Simulation summary

[r2SCAN meta-GGA] tetragonal Ti3Mn2Ru (space group P4/mmm): average interband contribution to Im(ε) in the 800–2500 nm range = 37
[r2SCAN meta-GGA] Ag6In5Ga (space group Immm): EFG Vzz (Ga) = 1.41 ×10²¹ V/m², electric field gradient asymmetry η at the gallium nucleus = 0.45, Ga quadrupolar coupling constant CQ (absolute value) = 5.84 MHz, highest NQR transition frequency for Ga = 3.02 MHz
[HSE06 hybrid DFT] monoclinic Ag7NbS6 (space group Pc): formation energy from the elements = -0.35 eV atom⁻¹
[r²SCAN+rVV10] rhombohedral CsAmTe2 (space group R-3m): plasma frequency = 1.61 eV, vF,rms = 2.28 ×10⁵ m/s, figure of merit ρ0λ = 48.5 ×10⁻¹⁶ Ω m², smallest principal plasma frequency = 0.54 eV, Drude plasma energy (maximum over directions) = 1.93 eV, figure of merit ρλ along the optimal transport axis = 34.9 ×10⁻¹⁶ Ω m²
[r2SCAN meta-GGA] tetragonal CaY2Sn9 (space group P4/mmm): density of states at the Fermi level = 0.54 per eV per atom
[r2SCAN meta-GGA] orthorhombic Sc4AsS3 (space group Cmmm): elastic constant C44 = 44.3 GPa, elastic constant C55 = 101 GPa, elastic constant C66 = 44.1 GPa
[HSE06 hybrid DFT] trigonal AgCu4Al3 (space group P3m1): calculated Eg = 0.00 eV
[DFT-LDA] orthorhombic Mo2CuB2 (space group Immm): calculated Eg = 0.00 eV
[HSE06 hybrid DFT] monoclinic La12Cu6O25 (space group C2): calculated Eg^dir = 1.28 eV
[r2SCAN meta-GGA] triclinic Sr2AgZnF8 (space group P-1): K0 = 51 GPa
[r2SCAN meta-GGA] Sc2MgAl5 (space group Amm2): unscreened free-carrier plasma energy ħω_p = 4.45 eV, minimum principal-axis bare plasma energy ħω_p,min = 4.19 eV, first (lowest) plasmon energy = 14.84 eV, plasmonic quality factor −ε1/ε2 at 633 nm = 0.01, solar absorptance of an opaque sample = 39 %, visible light transmission (VLT) through a 10 nm film = 16 %
[HSE06 hybrid DFT] orthorhombic WAs2 (space group Cmc21), -1.5% [001] uniaxial strain, lateral dimensions fixed: calculated Eg = 0.00 eV
[r2SCAN meta-GGA] CaLaNiRh (space group Amm2): average interband contribution to Im(ε) in the 800–2500 nm range = 39
[r2SCAN meta-GGA] triclinic Bi6ZnO4(AsO4)4 (space group P1): E above hull = 0.0 meV/atom, atomisation energy per atom = 4.12 eV atom⁻¹, density ρ = 7.27 g/cm3, DFT+SOC formation energy = -1.335 eV atom⁻¹
[r2SCAN meta-GGA] Mg3Cu2Ga9 (space group Immm): imaginary part of the interband dielectric function at 3 eV = 18, imaginary part of the interband dielectric function at 5 eV = 4.3
[r2SCAN meta-GGA] cubic U3Rh4Sn13 (space group Pm-3n): average Bader volume of U = 23.1 Å³, average Bader volume of Rh = 20.3 Å³, average Bader volume of Sn = 23.6 Å³
[r2SCAN meta-GGA] rhombohedral La2ScAl3 (space group R-3m): density of states at the Fermi level = 0.47 per eV per atom
[r²SCAN+U] triclinic MgGe4V2O12 (space group P1): m*_DOS (electrons) = 9.7 m0, conduction-band effective DOS at 300 K = 7.5e+20 cm^-3, splitting between the lowest CB and the next like-spin CB = 0.04 eV, effective mass of holes = 18 m0, DOS effective mass m*_DOS (holes) = 12 m0, VB effective density of states at 300 K = 1e+21 cm^-3
[r²SCAN+rVV10 with HSE06 band edges] monoclinic Cu(C4H4N2)(SCN) (space group P21), H-site vacancy, Wyckoff position 2a (0.38, 0.57, 0.39): E(0/-) - E_VBM = 1.64 eV, E_CBM - E(0/-) = 0.87 eV
[r2SCAN meta-GGA] pyrite-type CdO2: calculated Eg^dir = 1.95 eV
[r²SCAN with HSE06 band edges] β-Li3PO4, interstitial H, under the most favorable growth conditions for the defect: defect formation energy with EF halfway between the VBM and CBM = 2.49 eV
[r²SCAN+rVV10] GaS(0001)/RbSmS2(0001): work of separation = 0.18 J m⁻², shortest distance across the interface = 3.34 Å, interface dipole potential step ΔV = 1.90 eV
[r2SCAN meta-GGA] SrMgCuGa2 (space group Imm2): Re(ε) at 633 nm = -0.87, imaginary part of the dielectric function at 633 nm = 17
[r2SCAN meta-GGA] proustite (Ag3AsS3): me* = 0.52 m0
[r²SCAN+rVV10 shifted to the HSE06 gap] Na3Pu2SbSe6 (space group C2/m): high-frequency dielectric constant ε∞ = 6.51, 589 nm absorption coefficient due to k-conserving transitions = 0.00 per μm
[r²SCAN+rVV10] orthorhombic Ag2BiTe3 (space group Cmcm): width of the photon-energy range with hyperbolic dispersion = 0.00 eV, average interband contribution to Im(ε) in the 800–2500 nm range = 36
[r2SCAN meta-GGA] tetragonal HfTi2Ni4Sb4 (space group I-42m): mean vibrational wavenumber of the Hf sublattice = 136 cm^-1, mean vibrational wavenumber of the Ti sublattice = 230 cm^-1, mean vibrational wavenumber of the Ni sublattice = 209 cm^-1, mean vibrational wavenumber of the Sb sublattice = 148 cm^-1
[r2SCAN meta-GGA] rhombohedral NiRu2IrAl4 (space group R-3m): density of states at the Fermi level = 0.17 per eV per atom
[r2SCAN meta-GGA] triclinic Tl2UTe2O8 (space group P-1): shear modulus = 14.3 GPa, elastic modulus (E) = 34.7 GPa, Poisson's ratio σ = 0.22, density ρ = 7.02 g/cm3, hydrostatic bulk modulus = 15.8 GPa, Ranganathan–Ostoja-Starzewski anisotropy index = 2.6
[DFT (PBEsol)] K2ScSbTe3S (space group Pm), +1.2% uniaxial strain along [001]: lowest ω_opt(Γ) (< 0 if imaginary) = 46.12 cm^-1, mean clamped-ion dielectric constant = 9.654, zero-frequency electronic refractive index (directional average) = 3.107
[r2SCAN meta-GGA] monoclinic La2RhGa2 (space group C2/m): Re(ε) at 633 nm = -0.60, imaginary part of the dielectric function at 633 nm = 21
[r²SCAN+rVV10] orthorhombic La3As2Te (space group Immm): unscreened free-carrier plasma energy ħω_p = 3.58 eV, first (lowest) plasmon energy = 1.14 eV, width Δ(ħω) of the transparency band above the plasmon = 0.57 eV, solar absorptance of an opaque sample = 65 %, visible light transmission (VLT) through a 10 nm film = 49 %, width of the photon-energy range with hyperbolic dispersion = 0.00 eV